Task: estimate the PET-OMAD-S+D3(BJ) (machine-learned potential) result for a two-dimensional structure of In2SSe2 [Cm] (1 layer).
Answer: cleavage energy 0.55 J/m2

Q: What does DFT (PBEsol) give for antifluorite rubidium oxide [Fm-3m]?
A: The bulk modulus is 27 GPa.

Q: What does DFT (r2SCAN) give for BaFe2OS2 [Pmmn]?
A: The volume is 20.6 Å³/atom.

Task: estimate the DFT (PBE) result for wurtzite aluminum nitride [P63mc] (+4.5% biaxial strain in the (0001) plane).
Answer: electron effective mass 0.27 m_e